compound & symmetry & functional & S K-edge linear dichroism [Mb] & BSE core-exciton binding energy of the first S K-edge peak [eV] \\
\hline
orthorhombic Ag$_{2}$HgSI$_{2}$ & Cmc2$_{1}$ & BSE on r2SCAN & 0.70 & 0.8 \\